Calculated properties

formula	symmetry	lab value	theory	result
cubic PdAl2	No. 225	-	DFT-r2SCAN	stiffness matrix element C11 164 GPa; stiffness matrix element C12 99.7 GPa; stiffness matrix element C44 42.2 GPa
PdRuO4	P21/c	-	DFT-r2SCAN	stiffness matrix element C44 142 GPa; stiffness matrix element C55 108 GPa; stiffness matrix element C66 177 GPa; stiffness matrix element C15 53.0 GPa; stiffness matrix element C25 -8.7 GPa; stiffness matrix element C35 62.8 GPa
Mg3NbRh4	Pmmm	-	DFT-r2SCAN	stiffness matrix element C11 224 GPa; stiffness matrix element C12 103 GPa; stiffness matrix element C13 110 GPa; stiffness matrix element C22 232 GPa; stiffness matrix element C23 88.6 GPa; stiffness matrix element C33 228 GPa
tetragonal In4SbTe3	No. 139	-	r2SCAN+rVV10	stiffness matrix element C11 98.6 GPa; stiffness matrix element C12 30.0 GPa; stiffness matrix element C13 30.5 GPa; stiffness matrix element C33 94.8 GPa; stiffness matrix element C44 17.9 GPa; stiffness matrix element C66 18.9 GPa
monoclinic HgGeSe	No. 11	-	r2SCAN+rVV10	stiffness matrix element C11 37.7 GPa; stiffness matrix element C12 40.6 GPa; stiffness matrix element C13 14.9 GPa; stiffness matrix element C22 74.4 GPa; stiffness matrix element C23 13.8 GPa; stiffness matrix element C33 39.7 GPa
monoclinic AgMo6Te6	No. 12	-	r2SCAN+rVV10	stiffness matrix element C44 4.8 GPa; stiffness matrix element C55 17.8 GPa; stiffness matrix element C66 12.1 GPa; stiffness matrix element C15 6.9 GPa; stiffness matrix element C25 1.9 GPa; stiffness matrix element C35 8.7 GPa
fresnoite (Ba2TiSi2O8)	-	C11 140 GPa (fresnoite, 298 K, constant electric field), C12 36 GPa (fresnoite, 298 K, constant electric field), C13 24 GPa (fresnoite, 298 K, constant electric field), C33 83 GPa (fresnoite, 298 K, constant electric field), C44 33 GPa (fresnoite, 298 K, constant electric field), C66 69.4 GPa (fresnoite, 298 K)	DFT-r2SCAN	stiffness matrix element C11 197 GPa; stiffness matrix element C12 94.9 GPa; stiffness matrix element C13 50.1 GPa; stiffness matrix element C33 99.5 GPa; stiffness matrix element C44 26.0 GPa; stiffness matrix element C66 71.5 GPa
monoclinic C2H10MoN2O10S2	No. 15	-	r2SCAN+U+rVV10	stiffness matrix element C46 6.1 GPa
rhombohedral MnP2S6	No. 146	-	r2SCAN+rVV10	stiffness matrix element C15 2.5 GPa
YIn3Se4	R-3m	-	r2SCAN+rVV10	stiffness matrix element C11 77.1 GPa; stiffness matrix element C12 29.0 GPa; stiffness matrix element C13 31.7 GPa; stiffness matrix element C33 66.9 GPa; stiffness matrix element C44 23.6 GPa; stiffness matrix element C14 -8.1 GPa
monoclinic La7Pd17P12	No. 12	-	DFT-r2SCAN	stiffness matrix element C11 212 GPa; stiffness matrix element C12 88.7 GPa; stiffness matrix element C13 102 GPa; stiffness matrix element C22 191 GPa; stiffness matrix element C23 105 GPa; stiffness matrix element C33 202 GPa
Ba3Au4Ga4	Immm	-	DFT-r2SCAN	stiffness matrix element C11 74.0 GPa; stiffness matrix element C12 33.0 GPa; stiffness matrix element C13 44.8 GPa; stiffness matrix element C22 86.2 GPa; stiffness matrix element C23 51.4 GPa; stiffness matrix element C33 82.8 GPa
monoclinic Li3(TeO3)(OH)	No. 11	-	r2SCAN+rVV10	stiffness matrix element C11 97.8 GPa; stiffness matrix element C12 39.6 GPa; stiffness matrix element C13 9.6 GPa; stiffness matrix element C22 94.6 GPa; stiffness matrix element C23 16.6 GPa; stiffness matrix element C33 38.8 GPa
monoclinic La2Ni3Zn2	No. 12	-	DFT-r2SCAN	stiffness matrix element C46 -7.4 GPa
monoclinic Sr3Au2Sn4	No. 12	-	DFT-r2SCAN	stiffness matrix element C44 21.5 GPa; stiffness matrix element C55 21.5 GPa; stiffness matrix element C66 35.5 GPa; stiffness matrix element C15 -2.9 GPa; stiffness matrix element C25 -7.9 GPa; stiffness matrix element C35 -12.8 GPa
orthorhombic Y3RuRh2	No. 65	-	DFT-r2SCAN	stiffness matrix element C11 179 GPa; stiffness matrix element C12 98.5 GPa; stiffness matrix element C13 77.7 GPa; stiffness matrix element C22 179 GPa; stiffness matrix element C23 78.2 GPa; stiffness matrix element C33 198 GPa